rubidium lithium neptunium sulfide (RbLiNp2S4) in Cmcm; r2SCAN; magnetic moment per atom 0.00 Bohr magnetons per atom
titanium aluminum carbide (Ti2Al4C5) in R-3m; r2SCAN; magnetic moment per atom 0.00 Bohr magnetons per atom
BaLa2Zn3 in P4/mmm; r2SCAN; magnetic moment per atom 0.00 Bohr magnetons per atom
CuFe(CO3)2 in C2/m; r2SCAN+U+rVV10; magnetic moment per atom 0.00 Bohr magnetons per atom
intermetallic Sn3Bi2 in I4/mmm; r2SCAN+rVV10; magnetic moment per atom 0.00 Bohr magnetons per atom
half-Heusler TiPdSn; r2SCAN+rVV10; magnetic moment per atom 0.00 Bohr magnetons per atom
lithium manganese copper oxide (Li14MnCuO9) in P3; r2SCAN (remark: doubtful: the run may have ended in a false, metastable or unconverged electronic or spin state); magnetic moment per atom 0.20 Bohr magnetons per atom
cesium lithium uranium telluride (CsLiUTe3) in Cmcm; r2SCAN+rVV10; magnetic moment per atom 0.33 Bohr magnetons per atom
intermetallic Fe4CoGa2 in R-3m; PBEsol+SOC; magnetic moment per atom 1.23 Bohr magnetons per atom
intermetallic La4Co3In16 in P4/mmm; r2SCAN; magnetic moment per atom 0.00 Bohr magnetons per atom
Cr2P5O16 in P2/c; r2SCAN+U; magnetic moment per atom 0.22 Bohr magnetons per atom
Cd2Fe3Ge in R-3m; WC; magnetic moment per atom 1.04 Bohr magnetons per atom
ZnGa2TiO6 in P1; r2SCAN; magnetic moment per atom 0.00 Bohr magnetons per atom
intermetallic ScHf2Zn in I4/mmm; r2SCAN; magnetic moment per atom 0.03 Bohr magnetons per atom
AcMnIO6 in P312; r2SCAN; magnetic moment per atom 0.00 Bohr magnetons per atom
intermetallic La8CoRuRh2 in P2/m; r2SCAN; magnetic moment per atom 0.00 Bohr magnetons per atom
intermetallic Mo2Mn3Fe in P6_3/mmc; r2SCAN; magnetic moment per atom 0.12 Bohr magnetons per atom
sodium copper oxide (NaCuO2) in C2/m; HSE06; magnetic moment per atom 0.00 Bohr magnetons per atom
zinc vanadium sulfide (ZnV4S8) in F-43m; r2SCAN; magnetic moment per atom 0.46 Bohr magnetons per atom
sodium iron iodide (NaFeI4) in I-4; r2SCAN+U+rVV10; magnetic moment per atom 0.00 Bohr magnetons per atom
niobium boride (Nb3B2) in P4/mbm; r2SCAN; magnetic moment per atom 0.00 Bohr magnetons per atom
ruthenium aluminum chloride (RuAlCl6) in R-3m, uniaxial ε_[0001] = +2%, ε⊥ = 0; HSE06 (remark: not the ground state); magnetic moment per atom 0.00 Bohr magnetons per atom
barium nickel oxide (BaNiO3) in Pnma; r2SCAN; magnetic moment per atom 0.00 Bohr magnetons per atom
Sc2O2(SeO3) in P21/c; r2SCAN; magnetic moment per atom 0.00 Bohr magnetons per atom
intermetallic La3Ni2Pt13 in P6/mmm; r2SCAN; magnetic moment per atom 0.04 Bohr magnetons per atom
zinc iridium tantalum oxide (ZnIrTaO6) in P4_2nm; r2SCAN; magnetic moment per atom 0.00 Bohr magnetons per atom
ZnIn2GeN4 in I-42m; r2SCAN; magnetic moment per atom 0.00 Bohr magnetons per atom
chromium gallium carbide (Cr2GaC) in C2/m; OFR2; magnetic moment per atom 0.90 Bohr magnetons per atom
SrLaZrTaO4N2 in P2_1; HSE06; magnetic moment per atom 0.00 Bohr magnetons per atom
Sr2TiRuO6 in I4/m, at 20 GPa; HSE06; magnetic moment per atom 0.20 Bohr magnetons per atom
hafnium tantalum nitride (Hf7Ta2N9) in Fm-3m; r2SCAN; magnetic moment per atom 0.00 Bohr magnetons per atom
Bi2NiAlO6 in R3; r2SCAN+U; magnetic moment per atom 0.00 Bohr magnetons per atom